{"compound": "Zn2InSbN4", "space_group": "No. 31", "method": "HSE06", "net magnetic moment [μB/atom]": 0.00}
{"compound": "La3CuSiSe7", "space_group": "No. 173", "system": "La antisite on the Cu site", "method": "r2SCAN+rVV10 with HSE06 band edges", "remark": "further charges may be stable", "unpaired electrons (charge +2)": 0.00, "unpaired electrons (charge +1)": 1}
{"compound": "Cs2KBP2", "space_group": "C2/m", "system": "at 300 K", "method": "r2SCAN+rVV10", "cubic forces at classical thermal displacements percent of harmonic": 23}
{"compound": "Si(100) (Fd-3m) on LiOH(001) (P4/nmm)", "method": "r2SCAN+rVV10", "work of separation [J/m²]": 0.202, "shortest distance across [Å]": 2.48, "interface dipole [eV]": 0.939}
{"compound": "La3Ag3Al2", "space_group": "P21/m", "method": "r2SCAN", "density [g/cm³]": 6.53, "energy above competing phases [meV/atom]": 18, "states at Fermi level [per eV per atom]": 0.50}
{"compound": "weberite-type Y3TaO7", "space_group": "No. 20", "system": "Ta-site Ti, Δμ at the growth limit of lowest defect ΔHf", "method": "r2SCAN with HSE06 band edges", "remark": "further charges may be stable", "formation energy with Fermi level in mid gap [eV]": -0.38}
{"compound": "CaGa4O7", "space_group": "C2/c", "method": "r2SCAN", "hole mass (at 3° from c) [m_e]": 1.0, "hole mass (at 3° from the normal to the bc plane) [m_e]": 34}
{"compound": "La2CSe", "space_group": "No. 166", "method": "r2SCAN", "interband ε2 (0.5 eV)": 7.9, "interband ε2 (0.75 eV)": 7.9, "interband ε2 (1 eV)": 7.5, "interband ε2 (1.25 eV)": 7.2, "interband ε2 (1.5 eV)": 7.2, "interband ε2 (2 eV)": 6.0}